Simulation summary

With r2SCAN+rVV10, we obtain for Sn2InTe4 in #122 a plasma frequency of 2.51 eV, a Fermi-surface rms average of vF of 5.36 ×10⁵ m/s, a figure of merit ρ0λ of 43.6 ×10⁻¹⁶ Ω m², a lowest free-carrier plasma energy of 2.27 eV, a highest plasma frequency ωp in any direction of 2.62 eV and a resistivity–mean free path product along the best axis of 41.6 ×10⁻¹⁶ Ω m².
With DFT-r2SCAN, we obtain for Al2Ga9In3 in #71 a plasma frequency of 6.74 eV, a Fermi-surface rms average of vF of 10.1 ×10⁵ m/s, a figure of merit ρ0λ of 11.8 ×10⁻¹⁶ Ω m², a lowest free-carrier plasma energy of 6.03 eV, a highest plasma frequency ωp in any direction of 7.64 eV and a resistivity–mean free path product along the best axis of 9.57 ×10⁻¹⁶ Ω m².
Calculations on Ti2PaLi2S6 in #12 with DFT-r2SCAN yield a plasma frequency of 0.52 eV, a Fermi-surface rms average of vF of 1.05 ×10⁵ m/s, a figure of merit ρ0λ of 207 ×10⁻¹⁶ Ω m², a lowest free-carrier plasma energy of 0.03 eV, a highest plasma frequency ωp in any direction of 0.79 eV and a resistivity–mean free path product along the best axis of 94.4 ×10⁻¹⁶ Ω m².
With r2SCAN+rVV10, we obtain for Pt2NiTe6 in #12 a plasma frequency of 2.85 eV, a Fermi-surface rms average of vF of 5.14 ×10⁵ m/s, a figure of merit ρ0λ of 32.6 ×10⁻¹⁶ Ω m², a lowest free-carrier plasma energy of 2.54 eV, a highest plasma frequency ωp in any direction of 3.11 eV and a resistivity–mean free path product along the best axis of 28.9 ×10⁻¹⁶ Ω m².